Simulation summary

r²SCAN predicts that tetragonal Ta3Ru4Al (P4/mmm) has a ΔE_hull of 81 meV atom⁻¹, an atomisation energy per atom of 7.13 eV atom⁻¹, a density of states at the Fermi level of 0.37 per eV per atom, a Sommerfeld parameter γ from the bare DOS at EF of 6.96 mJ/(mol K²), a D_calc of 13.31 g/cc and an E_form (SOC) of -0.557 eV atom⁻¹.